DFT results

Task: estimate the DFT (r2SCAN) result for MoRh5Zn4 (space group P4/mmm).
Answer: shear elastic modulus 84.3 GPa, modulus of elasticity in tension 223 GPa, Poisson's ratio ν 0.33, volumetric mass density 10.7 g/cm³, incompressibility K 213 GPa and universal anisotropy 1.6

Q: What does r²SCAN with HSE06 band edges give for N at the O position ($\mathrm{N_{O}}$) in PbAs$_{2}$O$_{6}$ (space group No. 162)?
A: The charge-state transition level (0/1+) referenced to the VBM is 0.28 eV, the charge-state transition level (0/1+) under the CBM is 3.58 eV, the charge-state transition level (1-/0) referenced to the VBM is 1.14 eV and the charge-state transition level (1-/0) under the CBM is 2.72 eV.

Task: estimate the DFT (r2SCAN) result for TiTaNb$_{2}$Mo (space group No. 11).
Answer: bulk modulus B$_{0}$ 184 GPa

Q: What does r²SCAN+rVV10 shifted to the HSE06 gap give for Rb$_{2}$PbBr$_{3}$Cl (space group No. 71)?
A: The direct absorption onset at α = 1 μm⁻¹ is 2.87 eV, the computed offset of the absorption onset above the band gap is 0.00 eV, the direct absorption onset at α = 10 μm⁻¹ is 3.59 eV, the absorption coefficient at 589 nm from direct transitions is 0.00 per μm and the maximum theoretical PV efficiency for a 0.5-micrometer-thick absorber (direct absorption only) is 6.1 %.

Q: What does r²SCAN+rVV10 give for ordered CdTe$_{0.5}$Se$_{0.5}$ (space group No. 160)?
A: The m* of holes parallel to the (001) plane is 0.40 m_0 and the m$_{h}$* (∥ c) is 2.3 m_0.

Task: estimate the r²SCAN+D4 result for Nb$_{2}$PtTe$_{6}$ (space group No. 12).
Answer: net spin moment 0.00 Bohr magnetons per atom

Task: estimate the hybrid DFT (HSE06) result for Cs$_{3}$OI (space group No. 221).
Answer: computed band gap 1.47 eV

Task: estimate the DFT-PBEsol result for MgZr3N (space group Pm-3m).
Answer: atomic volume 18.0 Å³/atom

Q: What does SevenNet-0 (machine-learned potential) give for InSc$_{2}$AlSb$_{4}$ (space group No. 160)?
A: The minimum optical phonon frequency ω$_{min}$ at the Γ point (imaginary modes negative) is 24.00 cm⁻¹.

Task: estimate the DFT (LDA) result for InFBrI (space group No. 160).
Answer: computed direct band gap 0.627 eV

Task: estimate the r²SCAN+U result for Li$_{2}$FeF$_{6}$ (space group No. 136).
Answer: electron effective mass along c 22 m_0

Q: What does r²SCAN+rVV10 give for C$_{21}$H$_{21}$NO (space group No. 1)?
A: The size of the N NMR quadrupolar coupling C$_{Q}$ is 4.00 MHz and the N NQR frequency ν$_{NQR}$ (highest line) is 3.06 MHz.

Task: estimate the DFT (r2SCAN) result for MnIr$_{5}$Al$_{6}$ (space group No. 65).
Answer: atomic volume 13.2 Å³/atom

Q: What does r²SCAN+U give for K$_{2}$CuNiO$_{4}$ (space group No. 43)?
A: The V$_{zz}$(Cu) is -7.49 ×10²¹ V/m², the copper electric field gradient (EFG) asymmetry parameter is 0.41, the size of the Cu NMR quadrupolar coupling C$_{Q}$ is 39.9 MHz, the Cu NQR frequency ν$_{NQR}$ (highest line) is 20.5 MHz, the V$_{zz}$(Ni) is -13.9 ×10²¹ V/m² and the nickel electric field gradient (EFG) asymmetry parameter is 0.58.

Task: estimate the MN12-L result for NiGeTe$_{2}$ (space group No. 129).
Answer: DOS within ~0.2 eV of E$_{F}$ 0.586 states/eV per atom

Task: estimate the r²SCAN with HSE06 band edges result for interstitial La ($\mathrm{La_{i}}$) in La$_{4}$Zr$_{3}$O$_{12}$ (space group No. 1).
Answer: charge-state transition level (1-/0) referenced to the VBM 4.75 eV, charge-state transition level (1-/0) under the CBM 0.72 eV, charge-state transition level (2-/1-) referenced to the VBM 4.96 eV, charge-state transition level (2-/1-) under the CBM 0.51 eV, charge-state transition level (3-/2-) referenced to the VBM 5.10 eV and charge-state transition level (3-/2-) under the CBM 0.37 eV

Q: What does HSE06+SOC give for holes in Sr$_{3}$AlSb$_{3}$ (space group No. 64)?
A: The absolute Seebeck coefficient S(T = 900 K) at doping level N = 1e+18 cm⁻³ is 453 uV/K, the absolute Seebeck coefficient S(T = 900 K) at doping level N = 1e+19 cm⁻³ is 408 uV/K, the absolute Seebeck coefficient S(T = 900 K) at doping level N = 1e+20 cm⁻³ is 219 uV/K and the absolute Seebeck coefficient S(T = 900 K) at doping level N = 1e+21 cm⁻³ is 61 uV/K.

Q: What does rev-vdW-DF2 give for Ta$_{3}$MoS$_{8}$ (space group No. 8)?
A: The volumetric mass density is 6.55 g/cm³, the energy relative to the most stable decomposition products is 8 meV per atom and the N(E$_{F}$) is 0.60 per eV per atom.

Task: estimate the DFT (LDA) result for CoCu$_{2}$ (space group No. 12).
Answer: net spin moment 0.51 Bohr magnetons per atom

Task: estimate the DFT (r2SCAN) result for Ti4SbAs2P (space group P-3m1).
Answer: net spin moment 0.00 Bohr magnetons per atom

Q: What does DFT (r2SCAN) give for HfSn$_{2}$ (space group No. 70)?
A: The computed energy gap including spin-orbit interaction is 0.00 eV.

Q: What does r²SCAN+SOC give for epsilon-InSe (space group P-6m2) (remark: The undoped crystal's own electrons and holes change the coefficient by 10 μV/K or more up to 10¹⁸ per cm³ at 900 K, and the second set's often at heavier doping and lower temperature too. Those values hang on the gap, and on giving electrons and holes the same relaxation time. r2SCAN usually makes a gap too narrow. HSE06 gives these bands a gap of 1.13 eV)?
A: The relaxation-time-normalized electrical conductivity of the undoped crystal parallel to the a axis at 600 K is 0.00083 ×10¹⁸ per Ω m s, the relaxation-time-normalized electrical conductivity of the undoped crystal parallel to the a axis at 900 K is 0.021 ×10¹⁸ per Ω m s, the conductivity-to-relaxation-time ratio (undoped, c direction, 600 K) is 0.0019 ×10¹⁸ per Ω m s and the conductivity-to-relaxation-time ratio (undoped, c direction, 900 K) is 0.044 ×10¹⁸ per Ω m s.

Task: estimate the r²SCAN+rVV10 result for the (101) ordered In$_{0.5}$Ga$_{0.5}$I$_{2}$ surface (space group No. 52).
Answer: surface formation energy 0.13 J m⁻²

Task: estimate the r²SCAN+U result for CoSn$_{2}$O$_{5}$ (space group No. 63) (at 300 K).
Answer: phonon frequency below which 50% of the heat is carried for a grain size of 100 nm 83 cm⁻¹ and phonon frequency below which 90% of the heat is carried for a grain size of 100 nm 292 cm⁻¹